DFT results

r²SCAN and HSE06 gives strontium scandium ruthenium oxide (Sr2ScRuO6) (space group #12) an ε_∞ of 5.19, an ionic dielectric constant of 22.2, a refr. index of 2.28, an optical birefringence of 0.011, a below-gap reflectance of 0.152 and an electronic polarizability of 17.6 Å³ per formula unit. r2SCAN predicts that wurtzite-derived Mg2SbN3 (space group Cmc21) has an ε_∞ of 4.99, an ionic dielectric constant of 3.93, a refr. index of 2.23, an optical birefringence of 0.104, a below-gap reflectance of 0.146 and an electronic polarizability of 11.0 Å³ per formula unit. r2SCAN predicts that magnesium imide (space group #175) has an ε_∞ of 3.01, an ionic dielectric constant of 3.69, a refr. index of 1.74, an optical birefringence of 0.058, a below-gap reflectance of 0.072 and an electronic polarizability of 3.40 Å³ per formula unit. r²SCAN and r²SCAN+rVV10 gives BaSrS2 (space group R-3m) an ε_∞ of 4.39, an ionic dielectric constant of 7.05, a refr. index of 2.09, an optical birefringence of 0.004, a below-gap reflectance of 0.125 and an electronic polarizability of 15.1 Å³ per formula unit. HSE06 predicts that Cu3O2(AsO4) (space group #36) has an ε_∞ of 4.35, a refr. index of 2.09, an optical birefringence of 0.466, a below-gap reflectance of 0.124 and an electronic polarizability of 15.3 Å³ per formula unit. HSE06 gives Pr3WO6(BO3) (space group P63) an ε_∞ of 3.92, a refr. index of 1.98, an optical birefringence of 0.016, a below-gap reflectance of 0.108 and an electronic polarizability of 21.9 Å³ per formula unit. HSE06 predicts that barium aluminum telluride (BaAl2Te4) (space group #125) has an ε_∞ of 6.10, a refr. index of 2.47, an optical birefringence of 0.217, a below-gap reflectance of 0.179 and an electronic polarizability of 36.9 Å³ per formula unit. r²SCAN and HSE06 predicts that copper platinum fluoride (CuPtF6) (space group #2) has an ε_∞ of 2.95, an ionic dielectric constant of 2.08, a refr. index of 1.72, an optical birefringence of 0.048, a below-gap reflectance of 0.070 and an electronic polarizability of 9.09 Å³ per formula unit. r²SCAN+U and HSE06 predicts that MnSn2F6 (space group C2/c) (remark: has imaginary modes) has an ε_∞ of 2.65, a refr. index of 1.63, an optical birefringence of 0.038, a below-gap reflectance of 0.057, an electronic polarizability of 13.8 Å³ per formula unit and a highest polar LO phonon frequency of 487 cm-1. HSE06 predicts that cesium copper aluminum fluoride (CsCuAlF6) (space group #62) has an ε_∞ of 2.18, a refr. index of 1.48, an optical birefringence of 0.031, a below-gap reflectance of 0.037 and an electronic polarizability of 8.56 Å³ per formula unit. r²SCANh gives ordered BaHf0.125Ti0.875O3 (space group #107) an ε_∞ of 5.02, a frequency of the lowest-lying optic mode at the zone centre of -181 cm-1 and an ω_max(Γ) with LO–TO splitting of 818 cm-1. r2SCAN gives bismuth zinc indium sulfide (BiZnInS4) (space group #74) an ε_∞ of 8.01, an ionic dielectric constant of 10.4, a refr. index of 2.83, an optical birefringence of 0.049, a below-gap reflectance of 0.228 and an electronic polarizability of 27.2 Å³ per formula unit. HSE06 predicts that indium aluminum fluoride (InAlF6) (space group #163) has an ε_∞ of 2.10, a refr. index of 1.45, an optical birefringence of 0.013, a below-gap reflectance of 0.033 and an electronic polarizability of 6.13 Å³ per formula unit. HSE06 gives α-caesium bifluoride (space group #140) an ε_∞ of 2.02, a refr. index of 1.42, an optical birefringence of 0.003, a below-gap reflectance of 0.030 and an electronic polarizability of 4.44 Å³ per formula unit. HSE06 gives ZnInF4 (space group P1) an ε_∞ of 3.02, a refr. index of 1.74, an optical birefringence of 0.195, a below-gap reflectance of 0.073 and an electronic polarizability of 7.16 Å³ per formula unit. r²SCAN+U and HSE06 predicts that MnB2O4 (space group C2/c) has an ε_∞ of 3.19, an ionic dielectric constant of 7.24, a refr. index of 1.79, an optical birefringence of 0.027, a below-gap reflectance of 0.080 and an electronic polarizability of 5.95 Å³ per formula unit. HSE06 predicts that barium tin sulfide (Ba3SnS4) (space group #25) has an ε_∞ of 5.78, a refr. index of 2.40, an optical birefringence of 0.200, a below-gap reflectance of 0.170 and an electronic polarizability of 36.1 Å³ per formula unit. HSE06 predicts that Fe2SeS3 (space group Pm) has an ε_∞ of 11.0, a refr. index of 3.32, an optical birefringence of 0.439, a below-gap reflectance of 0.288 and an electronic polarizability of 15.7 Å³ per formula unit. HSE06 predicts that Nd2SiO4Se (space group #57) has an ε_∞ of 4.66, a refr. index of 2.16, an optical birefringence of 0.002, a below-gap reflectance of 0.135 and an electronic polarizability of 16.2 Å³ per formula unit. In experiments on InSb (F-43m), the electronic permittivity is 15.7 (used at 9-11 um) and the refractive index is 3.99 (single crystal, at 4300 nm). HSE06 gives wurtzite indium(III) antimonide (space group #186) an ε_∞ of 13.1, a refr. index of 3.62, an optical birefringence of 0.062, a below-gap reflectance of 0.322 and an electronic polarizability of 13.3 Å³ per formula unit. HSE06 predicts that barium yttrium bismuth oxide (Ba2YBiO6) (space group #12) has an ε_∞ of 4.11, a refr. index of 2.03, an optical birefringence of 0.014, a below-gap reflectance of 0.115 and an electronic polarizability of 19.3 Å³ per formula unit. r²SCAN and r²SCAN+rVV10 gives Sr2Mg2Sb3 (space group C2/m) an ε_∞ of 9.72, an ionic dielectric constant of 5.81, a refr. index of 3.12, an optical birefringence of 0.262, a below-gap reflectance of 0.264 and an electronic polarizability of 38.7 Å³ per formula unit. r2SCAN predicts that Ba2PtZrO6 (space group Fm-3m) has an ε_∞ of 5.53, an ionic dielectric constant of 14.2, a refr. index of 2.35, an optical birefringence of 0.000, a below-gap reflectance of 0.162 and an electronic polarizability of 19.9 Å³ per formula unit. r²SCAN and r²SCAN+rVV10 predicts that cesium platinum selenide (CsPt2Se3) (space group #166) has an ε_∞ of 8.37, an ionic dielectric constant of 1.80, a refr. index of 2.89, an optical birefringence of 1.139, a below-gap reflectance of 0.237 and an electronic polarizability of 28.4 Å³ per formula unit. HSE06 predicts that CsBaVS4 (space group Pnma) has an ε_∞ of 4.46, a refr. index of 2.11, an optical birefringence of 0.079, a below-gap reflectance of 0.128 and an electronic polarizability of 25.8 Å³ per formula unit. HSE06 predicts that BiCoSeO6 (space group #163) has an ε_∞ of 5.32, a refr. index of 2.31, an optical birefringence of 0.061, a below-gap reflectance of 0.156 and an electronic polarizability of 14.7 Å³ per formula unit. HSE06 gives calcium manganese chromium oxide (Ca2MnCrO6) (space group #2) an ε_∞ of 6.83, a refr. index of 2.61, an optical birefringence of 0.074, a below-gap reflectance of 0.199 and an electronic polarizability of 16.4 Å³ per formula unit. HSE06 predicts that GdZnAsO (space group #129) has an ε_∞ of 8.59, a refr. index of 2.93, an optical birefringence of 0.412, a below-gap reflectance of 0.241 and an electronic polarizability of 12.0 Å³ per formula unit. r2SCAN gives ZnInPS (space group #160) an ε_∞ of 7.30, an ionic dielectric constant of 3.80, a refr. index of 2.70, an optical birefringence of 0.056, a below-gap reflectance of 0.211 and an electronic polarizability of 14.8 Å³ per formula unit. r2SCAN predicts that Bi(BF4)3 (space group #176) has an ε_∞ of 2.12, an ionic dielectric constant of 6.93, a refr. index of 1.45, an optical birefringence of 0.032, a below-gap reflectance of 0.034 and an electronic polarizability of 12.9 Å³ per formula unit. Experimentally, La2Si2O7 (phase not stated) has a refractive index of 1.752 (at 589 nm, least principal value). r2SCAN predicts that La2Si2O7 (space group C2/m) has an ε_∞ of 3.17, an ionic dielectric constant of 7.43, a refr. index of 1.78, an optical birefringence of 0.082, a below-gap reflectance of 0.079 and an electronic polarizability of 16.2 Å³ per formula unit. Experiment gives C (Fd-3m) an electronic permittivity of 5.7 (diamond). r2SCAN predicts that cubic diamond (carbon) has an ε_∞ of 5.78.